Calculated properties

With GGA-PBEsol, we obtain for the Ag-Zn-Sn compound AgZnSn (P6_3mc) a cell volume per atom of 22.4 Å3/atom.
With r2SCAN+rVV10, we obtain for R-3m Bi(0001) on Pmmn Cu3Al(100) an ideal work of separation of 0.982 J m⁻², a shortest film–substrate distance of 2.82 Å and a contact potential difference Φ(film) − Φ(substrate) of -0.944 eV.
Calculations on AuAsO3 (C2/m) with r²SCAN yield a real permittivity ε′ at 633 nm of 5.5 and an Im(ε) at 633 nm of 0.26.
Calculations on the Pd-Cu-Au compound Pd2Cu5Au5 (C2/m) with r²SCAN yield a Pd 4d electron count per atom (filled states) of 9.5, a mean energy of the filled palladium 4d states measured from the Fermi level of -2.58 eV, a Cu 3d electron count per atom (filled states) of 9.8, a mean energy of the filled copper 3d states measured from the Fermi level of -2.42 eV, an Au 5d electron count per atom (filled states) of 9.7 and a mean energy of the filled gold 5d states measured from the Fermi level of -4.63 eV.
With r²SCAN, we obtain for the Sc-Hf-Cu compound ScHfCu4 (F-43m) an electric field gradient Vzz at Sc of 0.00 ×10²¹ V/m², an electric field gradient Vzz at Hf of 0.00 ×10²¹ V/m², an electric field gradient Vzz at Cu of -2.40 ×10²¹ V/m², an electric field gradient asymmetry η at the copper nucleus of 0.00, a size of the Cu NMR quadrupolar coupling CQ of 12.8 MHz and a maximum copper nuclear quadrupole resonance (NQR) frequency of 6.39 MHz.
With r²SCAN, we obtain for a (10-10)-oriented surface of strontium indium arsenide (SrIn2As2) (P6_3/mmc) an E_surf of 0.64 J m⁻².
With r²SCAN, we obtain for ScSbS (P2_1/m) a magnetization M of 0.00 Bohr magnetons per atom.
With HSE06, we obtain for copper gallium aluminum selenide (Cu2GaAlSe4) (Ama2) a calculated Eg of 0.16 eV. As measured, CuAl0.5Ga0.5Se2 (alloy) has a band gap of 2.21 eV (single crystal, 10 K, from A exciton series, wavelength-modulated reflectivity).
With r²SCAN, we obtain for Ag2MnSiSe4 (010) (Pc) a surface IP of 5.82 eV.
With r²SCAN, we obtain for sodium magnesium ruthenium oxide (Na3Mg2RuO6) (C2/m) a Ru 4d electron count per atom (filled states) of 5.6, an occupied Ru 4d band centre relative to the VBM of -4.02 eV, an O 2p electron count per atom (filled states) of 5.2 and an occupied O 2p band centre relative to the VBM of -2.42 eV.
With HSE06, we obtain for Sr4Ca4Co5Fe3O24 (P1) a calculated Eg (one spin channel) of 1.87 eV.
With r²SCAN, we obtain for the La-Mg-Ag compound La6Mg2Ag (C2/m) a first-neighbor distance r(Mg–Ag) of 2.79 Å, a first-neighbor distance r(La–Ag) of 3.35 Å and a first-neighbor distance r(La–Mg) of 3.46 Å.
With r2SCAN+U, we obtain for rubidium uranium chloride (Rb2UCl6) (P2_1/c) a ΔHf of -2.23 eV per atom.
With r²SCAN, we obtain for cobalt palladium telluride (CoPd2Te2) (Ibam) an electric field gradient Vzz at Co of 2.65 ×10²¹ V/m², an electric field gradient asymmetry η at the cobalt nucleus of 0.14, a size of the Co NMR quadrupolar coupling CQ of 26.9 MHz, a maximum cobalt nuclear quadrupole resonance (NQR) frequency of 5.76 MHz, an electric field gradient Vzz at Pd of -3.38 ×10²¹ V/m² and an electric field gradient asymmetry η at the palladium nucleus of 0.93.
With HSE06, we obtain for potassium nickel oxide (K4NiO4) (P4_2/nmc) a maximum absolute local magnetic moment on Ni (atomic-sphere integration) of 2.06 μ_B and a maximum absolute local magnetic moment on O (atomic-sphere integration) of 0.40 μ_B.
With r²SCAN, we obtain for the La-Ni-In compound La12Ni6In (Im-3) a modulus of elasticity in shear of 12.7 GPa, a Young's modulus E of 34.5 GPa, a Poisson's ratio σ of 0.36, a density of 6.63 g/cm3, a bulk modulus −V(∂P/∂V) of 41.1 GPa and a universal elastic anisotropy index of 0.22.